{"compound": "LaRuGa6", "space_group": "P4/mmm", "method": "r²SCAN", "absorptive part of the interband relative permittivity at 3 eV": 16, "absorptive part of the interband relative permittivity at 5 eV": 9.0}
{"compound": "SrZnIn", "space_group": "P63/mmc", "method": "r²SCAN", "absorptive part of the interband relative permittivity at 3 eV": 9.2, "absorptive part of the interband relative permittivity at 5 eV": 4.0}
{"compound": "CaPt2AuO6", "space_group": "Cmmm", "method": "r²SCAN", "absorptive part of the interband relative permittivity at 0.5 eV": 5.4, "absorptive part of the interband relative permittivity at 0.75 eV": 2.4, "absorptive part of the interband relative permittivity at 1 eV": 0.45, "absorptive part of the interband relative permittivity at 1.25 eV": 0.72, "absorptive part of the interband relative permittivity at 1.5 eV": 0.97, "absorptive part of the interband relative permittivity at 2 eV": 2.8}
{"compound": "Li4MgPt2Al", "space_group": "P-4m2", "method": "r²SCAN", "absorptive part of the interband relative permittivity at 0.5 eV": 111, "absorptive part of the interband relative permittivity at 0.75 eV": 68, "absorptive part of the interband relative permittivity at 1 eV": 38, "absorptive part of the interband relative permittivity at 1.25 eV": 29, "absorptive part of the interband relative permittivity at 1.5 eV": 17, "absorptive part of the interband relative permittivity at 2 eV": 10}
{"compound": "YScPt4In2", "space_group": "P-6m2", "method": "r²SCAN", "absorptive part of the interband relative permittivity at 0.5 eV": 84, "absorptive part of the interband relative permittivity at 0.75 eV": 43, "absorptive part of the interband relative permittivity at 1 eV": 25, "absorptive part of the interband relative permittivity at 1.25 eV": 18, "absorptive part of the interband relative permittivity at 1.5 eV": 16, "absorptive part of the interband relative permittivity at 2 eV": 12}
{"compound": "La5Al2Ge2", "space_group": "Cmce", "method": "r²SCAN", "absorptive part of the interband relative permittivity at 3 eV": 11, "absorptive part of the interband relative permittivity at 5 eV": 8.0}
{"compound": "MgTi2Pt4Zn", "space_group": "R-3m", "method": "r²SCAN", "absorptive part of the interband relative permittivity at 0.5 eV": 80, "absorptive part of the interband relative permittivity at 0.75 eV": 49, "absorptive part of the interband relative permittivity at 1 eV": 22, "absorptive part of the interband relative permittivity at 1.25 eV": 18, "absorptive part of the interband relative permittivity at 1.5 eV": 14, "absorptive part of the interband relative permittivity at 2 eV": 13}
{"compound": "MgPd6Ag2", "space_group": "P42/mnm", "method": "r²SCAN", "absorptive part of the interband relative permittivity at 0.5 eV": 88, "absorptive part of the interband relative permittivity at 0.75 eV": 52, "absorptive part of the interband relative permittivity at 1 eV": 34, "absorptive part of the interband relative permittivity at 1.25 eV": 26, "absorptive part of the interband relative permittivity at 1.5 eV": 23, "absorptive part of the interband relative permittivity at 2 eV": 16}
{"compound": "Ba3YTe4", "space_group": "Cmmm", "method": "r²SCAN+rVV10", "absorptive part of the interband relative permittivity at 3 eV": 3.9, "absorptive part of the interband relative permittivity at 5 eV": 7.3}
{"compound": "TiNbB3", "space_group": "Cmcm", "method": "r²SCAN", "absorptive part of the interband relative permittivity at 0.5 eV": 52, "absorptive part of the interband relative permittivity at 0.75 eV": 42, "absorptive part of the interband relative permittivity at 1 eV": 34, "absorptive part of the interband relative permittivity at 1.25 eV": 32, "absorptive part of the interband relative permittivity at 1.5 eV": 27, "absorptive part of the interband relative permittivity at 2 eV": 21}
{"compound": "La6SiAs2S3", "space_group": "C2/m", "method": "r²SCAN+rVV10", "absorptive part of the interband relative permittivity at 3 eV": 7.3, "absorptive part of the interband relative permittivity at 5 eV": 7.0}
{"compound": "Sc2Ni9Sn", "space_group": "P4/mmm", "method": "r²SCAN", "absorptive part of the interband relative permittivity at 0.5 eV": 48, "absorptive part of the interband relative permittivity at 0.75 eV": 50, "absorptive part of the interband relative permittivity at 1 eV": 47, "absorptive part of the interband relative permittivity at 1.25 eV": 42, "absorptive part of the interband relative permittivity at 1.5 eV": 41, "absorptive part of the interband relative permittivity at 2 eV": 26}
{"compound": "TiRuRhZn", "space_group": "P4mm", "method": "r²SCAN", "absorptive part of the interband relative permittivity at 0.5 eV": 57, "absorptive part of the interband relative permittivity at 0.75 eV": 31, "absorptive part of the interband relative permittivity at 1 eV": 24, "absorptive part of the interband relative permittivity at 1.25 eV": 15, "absorptive part of the interband relative permittivity at 1.5 eV": 17, "absorptive part of the interband relative permittivity at 2 eV": 25}
{"compound": "Co2Pd3", "space_group": "R-3m", "method": "r²SCAN", "absorptive part of the interband relative permittivity at 3 eV": 12, "absorptive part of the interband relative permittivity at 5 eV": 4.8}
{"compound": "RhAuZn", "space_group": "P63/mmc", "method": "r²SCAN", "absorptive part of the interband relative permittivity at 0.5 eV": 30, "absorptive part of the interband relative permittivity at 0.75 eV": 36, "absorptive part of the interband relative permittivity at 1 eV": 32, "absorptive part of the interband relative permittivity at 1.25 eV": 31, "absorptive part of the interband relative permittivity at 1.5 eV": 41, "absorptive part of the interband relative permittivity at 2 eV": 19}
{"compound": "WMoC", "space_group": "P21/c", "method": "r²SCAN", "absorptive part of the interband relative permittivity at 3 eV": 18, "absorptive part of the interband relative permittivity at 5 eV": 13}